1. alpha-Y2Si2O7 [No. 2], p-type conduction: r2SCAN + spin-orbit coupling (remark: The holes are so heavy that they may hop rather than move in bands, which the calculation assumes) S at carrier concentration 1e+18 cm⁻³ and T = 900 K 793 μV K⁻¹, S at carrier concentration 1e+19 cm⁻³ and T = 900 K 595 μV K⁻¹, S at carrier concentration 1e+20 cm⁻³ and T = 900 K 396 μV K⁻¹, S at carrier concentration 1e+21 cm⁻³ and T = 900 K 198 μV K⁻¹
2. Ba3In2O5Se [P4/mmm], holes: r2SCAN + spin-orbit coupling (remark: The undoped crystal's own electrons and holes change the coefficient by 10 μV/K or more up to 10¹⁹ per cm³ at 900 K, and the second set's often at heavier doping and lower temperature too. Those values hang on the gap, and on giving electrons and holes the same relaxation time. r2SCAN usually makes a gap too narrow. HSE06 gives these bands a gap of 1.31 eV) S at carrier concentration 1e+18 cm⁻³ and T = 900 K 79 μV K⁻¹, S at carrier concentration 1e+19 cm⁻³ and T = 900 K 485 μV K⁻¹, S at carrier concentration 1e+20 cm⁻³ and T = 900 K 306 μV K⁻¹, S at carrier concentration 1e+21 cm⁻³ and T = 900 K 145 μV K⁻¹